Computed values

Q: What does r²SCAN+rVV10 with HSE06 band edges give for a substitutional O impurity at the As site (O_As) in In₂AgAsS₂ [I-4m2, tetragonal] (in the growth environment that most promotes this defect) (remark: further charges may be stable)?
A: The formation energy with the Fermi level at midgap is 1.30 eV.

Q: What does r²SCAN+rVV10 with HSE06 band edges give for As on Se's site in NaSmSe2 [R-3m] (in the growth that favours it most)?
A: The formation energy with the Fermi level at midgap is 0.96 eV.

Q: What does r²SCAN+rVV10 with HSE06 band edges give for a substitutional Si impurity at the Ga site (Si_Ga) in calcium selenogallate [I422, tetragonal] (in the growth environment that most promotes this defect) (remark: further charges may be stable)?
A: The formation energy with the Fermi level at midgap is 0.18 eV.